DFT results

- cubic Ni7Ir (Fm-3m, No. 225): r²SCAN lattice constant a 7.088 Å